| Compound | Space group | System | experiment | Method | Remark | Result |
|---|---|---|---|---|---|---|
| rhombohedral U3K3GeS8 | No. 166 | - | - | r2SCAN+rVV10 | - | electric field gradient Vzz at K -1.63 ×10²¹ V/m²; quadrupole asymmetry parameter for potassium 0.51; K quadrupolar coupling constant CQ (absolute value) 2.38 MHz; max. NQR freq. (K) 1.24 MHz; electric field gradient Vzz at Ge -1.92 ×10²¹ V/m²; quadrupole asymmetry parameter for germanium 0.00 |
| P63/mmc Ti3Al(0001) on F-43m BeTe(110) | - | - | - | r2SCAN+rVV10 | this method failed a lab check: work of separation | work of separation 1.72 J/m^2 |
| monoclinic ThBaK2O4 | No. 10 | - | - | r2SCAN meta-GGA | - | density-of-states mass of conduction electrons 0.58 m₀; effective conduction band density of states (300 K) 1.1e+19 cm^-3; energy separation to the next conduction band 0.21 eV; hole effective mass mh* 2.7 m₀; hole density-of-states effective mass 4.6 m₀; effective valence band density of states (300 K) 2.5e+20 cm^-3 |
| Zn2SiO4-IV | - | Cu in an interstitial position | - | r2SCAN, against HSE06's band edges | - | deepest defect transition level, from the nearer of the VBM and CBM 1.52 eV |
| cotunnite-type PbBr2 | No. 62 | - | - | r2SCAN+rVV10 | - | total magnetic moment per atom 0.00 μB/atom |
| monoclinic FeMnSi2 | No. 4 | - | - | r2SCAN+DMFT at 600 K with a fixed double counting | - | DMFT magnetic-ion character of the band-edge states (lesser of the two edge values, 0 if there is no gap or a broad band defines it) 0.00 % |
| Ruddlesden-Popper TiSr2O4 | - | - | density = 4.7 g/cm³ | r2SCAN meta-GGA | - | E above hull 0.0 meV/atom; cohesive energy 6.15 eV atom⁻¹; D_calc 5.01 g/cm³ |
| monoclinic AlCu2Te3 | No. 9 | - | - | r2SCAN+rVV10 | - | formation energy -0.28 eV atom⁻¹ |
| monoclinic Al8CoFe2 | No. 12 | - | - | r2SCAN meta-GGA | - | total magnetic moment per atom 0.00 μB/atom |
| P63/mmc La(0001) on F-43m BAs(110) | - | - | - | r2SCAN+rVV10 | this method failed a lab check: work of separation | work of separation 2.34 J/m^2 |
| monoclinic Sc3Y4S8 | No. 12 | - | - | r2SCAN meta-GGA | - | Y 4d partial density of states at the Fermi level per eV per Y atom 0.52; Sc 3d partial density of states at the Fermi level per eV per Sc atom 0.84; S 3p partial density of states at the Fermi level per eV per S atom 0.059 |
| orthorhombic CuAl3W10Ti2 | No. 42 | ε_biax = +3% in the (001) plane | - | r2SCAN meta-GGA | - | mean atomic volume 15.9 Å³/atom |
| monoclinic AuNiHf4P2 | No. 6 | - | - | r2SCAN meta-GGA | - | electronic DOS at the Fermi energy 0.55 per eV per atom |
| rhombohedral U3PbRb2S8 | No. 160 | - | - | HSE06 hybrid DFT | - | theoretical band gap 2.16 eV |
| orthorhombic In5P3S3 | No. 25 | - | - | B1WC | - | theoretical band gap 1.74 eV |
| orthorhombic RuAsP | No. 31 | - | - | HSE06+SOC | - | Seebeck coefficient at zero doping and T = 600 K 126 uV/K; Seebeck coefficient at zero doping and T = 900 K 70 uV/K |
| orthorhombic PdHf2Si2 | No. 71 | at p = 3 GPa | - | HSE06 hybrid DFT | - | lowest optical-branch frequency at the BZ center (negative for an imaginary mode) 124.8 cm⁻¹ |
| P63/mmc Hf(0001) on P63/mmc Sc2O2S(0001) | - | - | - | r2SCAN+rVV10 with HSE06 band edges | this method failed a lab check: a barrier's change between two metals on one substrate | Schottky barrier Φn 0.415 eV; Schottky barrier Φp 2.83 eV |
| orthorhombic Ru3FeSi6 | No. 60 | - | - | r2SCAN meta-GGA | - | compression modulus 213 GPa |
| triclinic Pd2CdF6 | No. 2 | - | - | r2SCAN meta-GGA | - | formation energy -1.68 eV atom⁻¹ |
| MnPd3Au2 | Cmmm | - | - | r2SCAN meta-GGA | - | formation energy -0.30 eV atom⁻¹ |
| Y3CTe2 | C2/c | - | - | r2SCAN+rVV10 | - | DOS-weighted average of E − EF over occupied Te 5p states -4.10 eV |
| orthorhombic TiSbS3 | No. 62 | - | - | r2SCAN+rVV10 | - | plasma frequency 0.72 eV; RMS Fermi velocity 1.43 ×10⁵ m/s; λ × ρ0 151 ×10⁻¹⁶ Ω m²; minimum plasma energy ħω_p 0.45 eV; plasma frequency along the direction where it is highest 1.04 eV; figure of merit ρλ along the optimal transport axis 83.6 ×10⁻¹⁶ Ω m² |
| rhombohedral Zr3HfN4 | No. 166 | - | - | r2SCAN meta-GGA | - | plasma frequency 7.91 eV; RMS Fermi velocity 9.56 ×10⁵ m/s; λ × ρ0 7.83 ×10⁻¹⁶ Ω m²; minimum plasma energy ħω_p 7.53 eV; plasma frequency along the direction where it is highest 8.09 eV; figure of merit ρλ along the optimal transport axis 7.52 ×10⁻¹⁶ Ω m² |
| monoclinic Ca2SrBa3Te6 | No. 12 | - | - | r2SCAN+rVV10 | - | Ba 5p orbital occupancy per atom 6.0; barycentre of the filled part of the Ba 5p band referenced to the valence band edge Ev -12.72 eV; Te 5s orbital occupancy per atom 1.8; barycentre of the filled part of the Te 5s band referenced to the valence band edge Ev -9.63 eV; Te 5p orbital occupancy per atom 5.4; barycentre of the filled part of the Te 5p band referenced to the valence band edge Ev -1.26 eV |
| monoclinic BiRbO2 | No. 15 | - | - | the study of doping limits (r2SCAN, against HSE06's band edges) | - | E_pin(p-type) − E_VBM 0.32 eV |
| rock-salt CaSe | - | Se self-interstitial, under the most favorable growth conditions for the defect | - | r2SCAN+rVV10 with HSE06 band edges | - | formation energy (EF = Eg/2) 2.21 eV |
| rhombohedral NdBa2SbO6 | No. 148 | - | - | r2SCAN meta-GGA | - | ab-plane hole mass 3.5 m₀; c-axis hole effective mass 3.5 m₀ |
| Sm on top of ZnTe(001) | - | - | - | r2SCAN with HSE06 band edges | this method failed a lab check: a barrier's change between two contacts on one III–V crystal; this method failed a lab check: a barrier's change between two nitrides or other such compounds on Si or Ge; 4f levels left out | Schottky barrier Φn 0.77 eV; Schottky barrier Φp 1.19 eV |
| rhombohedral Ga2Zn15La2 | No. 166 | - | - | r2SCAN meta-GGA | - | Bader partial charge averaged over La sites 1.38 e; Bader partial charge averaged over Zn sites -0.15 e; Bader partial charge averaged over Ga sites -0.22 e |
| PdSiTe2 | I-42d | - | - | HSE06+D3 | - | theoretical band gap 0.42 eV |
| tetragonal AlInZnTe4 | No. 82 | - | - | r2SCAN+rVV10 | - | √⟨u²⟩ per Cartesian component for Zn at 0 K 0.051 Å; √⟨u²⟩ per Cartesian component for In at 0 K 0.043 Å; √⟨u²⟩ per Cartesian component for Al at 0 K 0.055 Å; √⟨u²⟩ per Cartesian component for Te at 0 K 0.042 Å |